Calculations on trirutile MgSb2O6 (100) with a cubic CaO (100) overlayer with r²SCAN+rVV10 with HSE06 band edges yield a valence offset (film less substrate) of 3.03 eV and a conduction offset (film less substrate) of 5.07 eV. With r²SCAN+rVV10 with HSE06 band edges, we obtain for monoclinic Sb2AsS2 (20-1) with a cubic SiGe (110) overlayer a valence offset (film less substrate) of -0.21 eV and a conduction offset (film less substrate) of 0.19 eV. With r²SCAN+rVV10 with HSE06 band edges, we obtain for F-43m BP(111)B on R3m MoS2(0001) a valence offset (film less substrate) of -0.45 eV and a conduction offset (film less substrate) of 0.09 eV. With r²SCAN+rVV10 with HSE06 band edges, we obtain for cubic BAs (111)A with a tetragonal TlInSe2 (110) overlayer, fit 2 a valence offset (film less substrate) of -0.543 eV and a conduction offset (film less substrate) of -1.35 eV. With r²SCAN+rVV10 with HSE06 band edges, we obtain for tetragonal CdSnAs2 (110) with a cubic RbBr (110) overlayer a valence offset (film less substrate) of -2.69 eV and a conduction offset (film less substrate) of 2.48 eV. With r²SCAN+rVV10 with HSE06 band edges, we obtain for tetragonal Ba4Sb2O (001) with an orthorhombic MoO3 (100) overlayer a valence offset (film less substrate) of -2.87 eV and a conduction offset (film less substrate) of -0.618 eV. Calculations on cubic SrZrO3 (100) with a hexagonal WSe2 (0001) overlayer with r²SCAN+rVV10 with HSE06 band edges yield a valence offset (film less substrate) of 0.873 eV and a conduction offset (film less substrate) of -2.56 eV. With r²SCAN+rVV10 with HSE06 band edges, we obtain for olivine-type BeAl2O4 (100) with an orthorhombic GeSe (100) overlayer a valence offset (film less substrate) of 2.84 eV and a conduction offset (film less substrate) of -4.23 eV. With r²SCAN+rVV10, we obtain for chalcopyrite-type ZnSnSb2 (110) with a cubic CdTe (110) overlayer (remark: not checked against measurements) a valence offset (film less substrate) of -0.76 eV and a conduction offset (film less substrate) of 0.11 eV. With r²SCAN+rVV10 with HSE06 band edges, we obtain for Pnma SrSnO3(010) on I4/mmm Sr2TiO4(001) a valence offset (film less substrate) of 0.0479 eV and a conduction offset (film less substrate) of 0.0871 eV. Calculations on hexagonal CdSe (11-20) with a rhombohedral RbYS2 (11-20) overlayer with r²SCAN+rVV10 with HSE06 band edges yield a valence offset (film less substrate) of -0.447 eV and a conduction offset (film less substrate) of 1.32 eV. With r²SCAN+rVV10 with HSE06 band edges, we obtain for monoclinic Ba3P14 (010) with a chalcopyrite MgGeP2 (110) overlayer a valence offset (film less substrate) of 0.72 eV and a conduction offset (film less substrate) of 0.37 eV. With r²SCAN+rVV10 with dielectric-dependent hybrid r²SCAN band edges, we obtain for tetragonal CuAlSe2 (110) with a tetragonal ZnSiAs2 (110) overlayer (remark: not checked against measurements) a valence offset (film less substrate) of 0.61 eV and a conduction offset (film less substrate) of -0.18 eV. With r²SCAN+rVV10 with HSE06 band edges, we obtain for C2/m BiS2(10-1) on F-43m InP(100) a valence offset (film less substrate) of 0.0343 eV and a conduction offset (film less substrate) of 0.0786 eV. Calculations on cubic YN (100) with a cubic SrF2 (111) overlayer with r²SCAN+rVV10 with HSE06 band edges yield a valence offset (film less substrate) of -6.02 eV and a conduction offset (film less substrate) of 1.98 eV. Calculations on Fm-3m BaF2(111) on Fd-3m Si(110), fit 2 with r²SCAN+rVV10 with HSE06 band edges yield a valence offset (film less substrate) of -5.84 eV and a conduction offset (film less substrate) of 1.88 eV. Calculations on P-3m1 SrMg2As2(10-11) on I-42m Ag2ZnSnS4(103) with r²SCAN+rVV10 with HSE06 band edges yield a valence offset (film less substrate) of 0.64 eV and a conduction offset (film less substrate) of 1.17 eV. With r²SCAN+rVV10 with HSE06 band edges, we obtain for chalcopyrite-type ZnSnSb2 (100) with an orthorhombic Ba2PdF6 (100) overlayer a valence offset (film less substrate) of -3.33 eV and a conduction offset (film less substrate) of 0.334 eV. With r²SCAN+rVV10 with HSE06 band edges, we obtain for Fm-3m BaF2(110) on I-42m Cu2CdGeTe4(110) a valence offset (film less substrate) of -4.45 eV and a conduction offset (film less substrate) of 3.86 eV. With r²SCAN+rVV10 with HSE06 band edges, we obtain for cubic Cu3NbS4 (110) with a trigonal MgO2H2 (0001) overlayer a valence offset (film less substrate) of -0.949 eV and a conduction offset (film less substrate) of 3.02 eV. With r²SCAN+rVV10 with HSE06 band edges, we obtain for cubic InP (110) with an orthorhombic SrHfO3 (001) overlayer a valence offset (film less substrate) of -3.19 eV and a conduction offset (film less substrate) of 1.17 eV. With r²SCAN+rVV10, we obtain for tetragonal AgAlSe2 (103) with a tetragonal CuInSe2 (103) overlayer, fit 2 (remark: not checked against measurements) a valence offset (film less substrate) of 0.83 eV and a conduction offset (film less substrate) of -0.93 eV. With r²SCAN+rVV10 with HSE06 band edges, we obtain for I4/mmm Ba2ZrS4(001) on R-3m Bi2Se3(0001) a valence offset (film less substrate) of 0.44 eV. Calculations on Pnma SrCaGe(101) on Pbcn BiVO4(001) with r²SCAN+rVV10 with HSE06 band edges yield a valence offset (film less substrate) of 2.98 eV. With r²SCAN+rVV10 with HSE06 band edges, we obtain for cubic MgS (100) with an orthorhombic Cs2Se3 (010) overlayer, fit 2 a valence offset (film less substrate) of 0.819 eV and a conduction offset (film less substrate) of -1.38 eV. Calculations on orthorhombic CuSbS2 (001) with a monoclinic AlNbO4 (001) overlayer with r²SCAN+rVV10 with HSE06 band edges yield a valence offset (film less substrate) of -3.49 eV and a conduction offset (film less substrate) of -0.01 eV. Calculations on chalcopyrite-type CuPN2 (110) with a trigonal ZrSe2 (0001) overlayer with r²SCAN+rVV10 with HSE06 band edges yield a valence offset (film less substrate) of 0.673 eV and a conduction offset (film less substrate) of -1.77 eV. Calculations on tetragonal Ba2CaWO6 (001) with a zinc-blende BN (100) overlayer with r²SCAN+rVV10 with HSE06 band edges yield a valence offset (film less substrate) of 1.90 eV and a conduction offset (film less substrate) of 3.45 eV. Calculations on chalcopyrite CuBS2 (101) with a cubic In2O3 (110) overlayer with r²SCAN+rVV10 with HSE06 band edges yield a valence offset (film less substrate) of -1.79 eV and a conduction offset (film less substrate) of -1.92 eV. Calculations on F-43m GaP(111)B on P-3m1 SnS2(0001) with r²SCAN+rVV10 with HSE06 band edges yield a valence offset (film less substrate) of 1.60 eV and a conduction offset (film less substrate) of 1.53 eV. With r²SCAN+rVV10 with HSE06 band edges, we obtain for tetragonal AgGaS2 (101) with a tetragonal MgSiAs2 (101) overlayer, fit 3 (remark: this method missed its lab check) a valence offset (film less substrate) of 0.35 eV and a conduction offset (film less substrate) of -0.17 eV. With HSE06 hybrid DFT, we obtain for tetragonal CdZnTe2 (001) [zincblende (100)] with a tetragonal CdSnAs2 (100) overlayer, fit 3 (remark: not checked against measurements) a valence offset (film less substrate) of 0.48 eV and a conduction offset (film less substrate) of -0.87 eV.